First-principles data

## HfOs [#221], temperature: 1300
self-consistent phonons (a learned potential corrected by r2SCAN, on DFT's structure as the potential relaxed it when warm) results
SCPH phonon entropy Sph(1300 K) from an ML potential with an r²SCAN correction: 143.4 J/(mol K)
temperature above which the structure is dynamically stable by SCPH with a machine-learning potential corrected to r2SCAN: 0.0 K
anharmonicity measure σ^A at 1300 K without zero-point motion (SCPH, r2SCAN-corrected potential): 0.21